Computed values

Task: estimate the r²SCAN result for WRhPt (Pnma).
Answer: conventional cell volume 176.6 Å³ and number of atoms in the cell 12

Task: estimate the r²SCAN result for Hf6TeS (I222).
Answer: volume of the unit cell 655.1 Å³ and number of formula units Z 4

Task: estimate the OFR2 result for Bi<sub>6</sub>Cu<sub>3</sub>S<sub>10</sub>I (Pnma).
Answer: cell volume V (Z = 4) 1876 Å³

Task: estimate the r²SCAN result for osmium dioxide (OsO<sub>2</sub>) (P2<sub>1</sub>/c).
Answer: volume of the unit cell (Z = 4) 125.2 Å³

Q: What does PET-OMat-S (machine-learned potential) give for Ge2HfN4 (Pm)?
A: The unit cell volume is 197.1 Å³ and the number of formula units Z is 2.

Q: What does r²SCAN give for Nb<sub>2</sub>Cu<sub>2</sub>GeSi (P4mm)?
A: The unit cell volume is 85.98 Å³, the number of formula units Z is 1 and the volume per atom is 14.33 Å³.

Q: What does PET-OMat-S (machine-learned potential) give for ordered CdS0.25Se0.25Te0.5 (Cm)?
A: The unit cell volume (16 atoms) is 512.2 Å³.

Q: What does r²SCAN give for NbO-type tungsten mononitride?
A: The unit-cell volume is 68.94 Å³, the number of atoms in the cell is 6 and the volume per atom is 11.49 Å³.

Task: estimate the SevenNet-l3i5 (machine-learned potential) result for body-centered cubic vanadium.
Answer: unit cell volume 26.92 Å³ and number of atoms in the cell 2

Task: estimate the r²SCAN result for RbNaPdH<sub>2</sub> (Cmcm).
Answer: unit cell volume (20 atoms) 384.6 Å³

Task: estimate the HSE result for B3AlPSb3 (R3m).
Answer: conventional cell volume (hexagonal axes, Z = 3) 446.3 Å³

Task: estimate the PET-OMAD-S (machine-learned potential) result for Lu10CuAu (I4/mmm).
Answer: volume of the unit cell (24 atoms) 598.2 Å³ and volume per atom 24.93 Å³

Q: What does r²SCAN give for TiRu<sub>2</sub>RhAl<sub>2</sub> (P2/m)?
A: The conventional cell volume (Z = 1) is 81.84 Å³ and the volume per atom is 13.64 Å³.

Task: estimate the HSEsol result for MgB<sub>2</sub>Se<sub>4</sub> (I-4).
Answer: unit cell volume 266.7 Å³, number of formula units Z 2 and volume per atom 19.05 Å³

Q: What does PBEsol+D3(BJ) give for Mg<sub>2</sub>CdCl<sub>6</sub> (P-31m)?
A: The cell volume (Z = 1) is 196.2 Å³.

Q: What does PET-OMAD-S (machine-learned potential) give for AlTi (Cmme)?
A: The cell volume (8 atoms) is 129.5 Å³.

Task: estimate the GGA-PBEsol result for Y<sub>3</sub>CuAg<sub>2</sub>Sn<sub>3</sub> (P-62m).
Answer: volume of the conventional unit cell (Z = 1) 197.2 Å³ and volume per atom 21.91 Å³

Q: What does r²SCAN give for SrIr2Ga3 (P6/mmm)?
A: The cell volume (6 atoms) is 110.0 Å³.

Q: What does r²SCAN give for Ga<sub>6</sub>InN<sub>2</sub>As<sub>5</sub> (Cm)?
A: The unit cell volume (Z = 2) is 549.0 Å³.

Q: What does r²SCAN+rVV10 give for sodium actinium uranium sulfide (Na3Ac3US8) (R-3m, rhombohedral)?
A: The volume of the unit cell (hexagonal axes) is 1252 Å³, the number of atoms in the cell is 45 and the volume per atom is 27.83 Å³.

Task: estimate the PET-OMAD-S+D3(BJ) (machine-learned potential) result for SrAl2S2Se2 (Cccm).
Answer: unit cell volume (Z = 4) 652.2 Å³

Q: What does PET-MAD-S 1.6 (machine-learned potential) give for Ge3Sn2Te5 (C2/m)?
A: The unit cell volume is 581.7 Å³ and the number of formula units Z is 2.

Task: estimate the r²SCAN+rVV10 result for CuMg<sub>3</sub>AlTe<sub>5</sub> (P3m1).
Answer: unit cell volume (Z = 1) 265.7 Å³

Q: What does HSE12s give for Na4CuNCl2 (Immm)?
A: The unit-cell volume is 348.3 Å³, the number of atoms in the cell is 16 and the volume per atom is 21.77 Å³.